compound & symmetry & method & result \\
\hline
MgPtCm2O6 & P21/c & r2SCAN & largest magnetic moment from the spin density integrated over an atomic sphere 6.38 μB; min E(other magnetic orders) − min E(altermagnetic orders) -3.8 meV per magnetic atom \\
V2Zr3S3Se7 & P3m1, No. 156 & rev-vdW-DF2 & density 5.155 g/cm^3; average distance from each atom to its closest neighbor 2.580 Å; cell length a 3.600 Å; lattice parameter c 29.41 Å; average distance from the Zr site to its 6 nearest neighbors 2.649 Å \\